DFT results

compound & symmetry & system & theory & remark & result & measured \\
\hline
B20 NiSi & P213 & -2% biaxial strain in the (001) plane & r²SCAN & - & mass per unit volume 6.537 g cm⁻³; average nearest-neighbor distance 2.333 angstrom; minimum first-shell distance around Si 2.333 angstrom; distance from silicon to the furthest atom in its first coordination sphere 2.441 angstrom; perpendicular strain ε⊥ along the (001) normal 3.146 % & unstrained NiSi (Pnma): density = 5.927 g/cm³ (X-ray) \\
Sr₂AgCuS₂F₂ & P4̄m2, #115 & - & r²SCAN & - & mass per unit volume 5.21 g cm⁻³ & - \\
La₂Ir₄GaGe₃ & P4̄m2, #115 & - & r²SCAN & - & mass per unit volume 11.85 g cm⁻³; average nearest-neighbor distance 2.642 angstrom; lattice parameter a 4.263 angstrom; cell length c 10.29 angstrom; mean radius of the first coordination shell around the germanium site 2.507 angstrom & - \\
AcCoSi & P2₁3, #198 & - & r²SCAN & - & mass per unit volume 8.24 g cm⁻³; E_hull (compound itself excluded from the hull) 32 meV/atom; cohesive energy per atom 4.82 eV atom⁻¹; N(EF) 0.38 per eV per atom & - \\
UCoGa & P6̄2m, #189 & - & r²SCAN & - & mass per unit volume 12.20 g cm⁻³; E_hull (compound itself excluded from the hull) -62 meV/atom; cohesive energy per atom 4.67 eV atom⁻¹; N(EF) 0.68 per eV per atom & density = 11.96 g/cm³ (300 K) \\
Ta₀.₅₄Nb₀.₄₆O₂.₅ glass & - & - & r²SCAN+rVV10 & a learned potential made the glass; the cells have voids & dens. 5.70 g cm⁻³ & - \\
P₂Se₅ & P1̄, #2 & ISPIN = 1 & r²SCAN & - & mass per unit volume 3.56 g cm⁻³; cohesive energy per atom 2.80 eV atom⁻¹ & - \\
HfW₇Si₁₆O₄₈ & C2, #5 & - & r²SCAN+U & - & mass per unit volume 5.00 g cm⁻³; E_hull (compound itself excluded from the hull) 80 meV/atom & - \\
La₂AuZn₄Ge₃ & P4̄m2, #115 & - & r²SCAN & - & mass per unit volume 8.01 g cm⁻³ & - \\
HgCdP₄ & F222, #22 & - & r²SCAN+rVV10 & - & mass per unit volume 5.48 g cm⁻³; E_hull (compound itself excluded from the hull) 42 meV/atom; cohesive energy per atom 2.78 eV atom⁻¹ & - \\
NbV₂O₆ & Pc, #7 & - & r²SCAN+U & - & mass per unit volume 5.02 g cm⁻³; E_hull (compound itself excluded from the hull) 7 meV/atom & - \\
Cs2WF7 & Pnma & - & r²SCAN+U & - & mass per unit volume 4.77 g cm⁻³; E_hull (compound itself excluded from the hull) -30 meV/atom & - \\
amorphous La82Al18 oxynitride with 22% N & - & - & r²SCAN+rVV10 & a learned potential made the glass & mass density ρm 5.843 g cm⁻³; tensile modulus 79.159 GPa; avg. CN of cations 5.676; mean bond length 2.386 angstrom; ΔEf -3.067 eV atom⁻¹ & - \\
Hf₀.₃₁Nb₀.₂₅W₀.₂₃Zr₀.₂₁O₂.₃₅₅ glass & - & - & r²SCAN+rVV10 & a learned potential made the glass; the cells have voids & dens. 6.21 g cm⁻³ & - \\
silicon titanium oxynitride glass (Ti/(Si+Ti) = 0.06, N/(N+O) = 0.12) & - & - & a learned potential & - & ρ_mass 2.348 g cm⁻³; number of atoms per unit volume 69.190 atoms/nm³; cation coordination number (average) 4.017 & - \\
Pb₂VO₄ & I4/mmm, #139 & - & r²SCAN & - & mass per unit volume 9.263 g cm⁻³; average nearest-neighbor distance 2.123 angstrom; lattice parameter a 3.806 angstrom; cell length c 13.10 angstrom; mean distance d_avg of the 9 nearest atoms from the Pb site 2.700 angstrom & - \\